Fe$_2$OF$_3$ (Amm2) by r2SCAN+U -> electron density of states mass 11 m_e, effective density of conduction states at 300 K 9.5e+20 per cm³, distance to the next conduction band of its spin 0.04 eV, distance to the conduction bottom of the other spin 2.31 eV, hole mass 7.7 m_e, hole density of states mass 15 m_e
ZnLaSi (Pmmm) by PET-MAD-S 1.6 (machine-learned potential) -> lowest optical phonon at the zone centre (negative if imaginary) 36.68 cm⁻¹
OsW$_3$C$_2$ (P$\bar{6}$m2) by r2SCAN -> density 17.70 g/cm³, energy above competing phases 60 meV/atom, cohesive energy 7.94 eV/atom, states at Fermi level 0.31 per eV per atom
Ca$_2$SiSe$_4$ (Pnma), silicon on the selenium site (Si$_\text{Se}$), site 8d at 0.17 0.54 0.26 by HSE06 (remark: further charges may be stable) -> transition level above valence band (+4/+2) 0.49 eV, transition level below conduction band (+4/+2) 2.96 eV, transition level above valence band (+2/+1) 1.08 eV, transition level below conduction band (+2/+1) 2.38 eV, transition level above valence band (+1/0) 1.48 eV, transition level below conduction band (+1/0) 1.98 eV
URaBr$_6$ (Cc) by r2SCAN+rVV10 -> net moment 0.25 μB per atom
In$_2$RuLa (Cmcm) by r2SCAN -> bulk modulus 76 GPa
InSiSe$_3$ (C2/m), hydrogen in an interstitial position (H$_\text{i}$), in the growth that favours it most by r2SCAN+rVV10 with HSE06 band edges -> formation energy with Fermi level in mid gap 1.55 eV
Sr$_2$BaAs$_2$ (P$\bar{3}$m1), arsenic self-interstitial (As$_\text{i}$) by r2SCAN+rVV10 with HSE06 band edges -> transition level above valence band (+2/+1) 0.29 eV, transition level below conduction band (+2/+1) 1.74 eV, transition level above valence band (+1/0) 0.91 eV, transition level below conduction band (+1/0) 1.11 eV, transition level above valence band (0/-1) 0.96 eV, transition level below conduction band (0/-1) 1.07 eV
β-Ga2O3/β-Al1.25In0.5Ga0.25O3 on β-Al1.25In0.5Ga0.25O3(010) by a dielectric-dependent hybrid+SOC (remark: this method failed a lab check: barrier for holes) -> hole barrier from the first layer into the second 0.146 eV
SiGe (P$\bar{6}$m2), +0.75% biaxial strain in the (10-10) plane by GW (G₀W₀@r2SCAN) -> calculated band gap 0.94 eV [measured: Si0.5Ge0.5 (alloy, amorphous): optical gap = 1.43 eV (film, hydrogenated a-Si,Ge:H, about 50 at.% Ge, magnetron sputtered, Tauc plot)]
V$_3$Cd$_2$Cu$_2$AgO$_{12}$ (I4$_1$/a), temperature: 300 by Boltzmann equation in r2SCAN (remark: without scattering by spins) -> mean lattice thermal conductivity at 300 K by the Boltzmann equation in r2SCAN 1.14 W/(m K), lattice thermal conductivity in its worst direction at 300 K by the Boltzmann equation in r2SCAN 0.90 W/(m K), ratio of the best direction's lattice thermal conductivity to the worst's at 300 K by the Boltzmann equation in r2SCAN 1.40
Sc3CoAl3Ge2 (P-62m) by PBEsol -> lowest optical phonon at the zone centre (negative if imaginary) 168.1 cm⁻¹, resistivity from phonons at 300 K (in the basal plane) 31.95 μΩ cm, resistivity from phonons at 300 K (along c) 30.01 μΩ cm, electron-phonon coupling constant λ 0.210, electrons' mean free path at 300 K 9.086 nm